Calculated properties

* Au3Cu12Zn10Ag2 in Fmm2, middle pair: DFT (r2SCAN) (remark: doubtful) pair interaction energy E_int (negative values indicate attraction) -0.112 eV
* SrAgIn2 in R-3m: DFT (r2SCAN) indium electric field gradient (Vzz) 0.60 ×10²¹ V/m², (Vxx − Vyy)/Vzz at the In site 0.00, magnitude of the In quadrupole coupling constant 11.2 MHz, position of the highest-frequency peak in the indium NQR spectrum 1.87 MHz
* LuYO2(O2) in Cm, at 300 K: DFT (r2SCAN) frequency ω at which the normalized cumulative κL of 100 nm grains reaches 50% 101 cm^-1, frequency ω at which the normalized cumulative κL of 100 nm grains reaches 90% 229 cm^-1
* HfCuSiAs in P4/nmm, (102) slab: DFT (r2SCAN) E_vac − EF 4.23 eV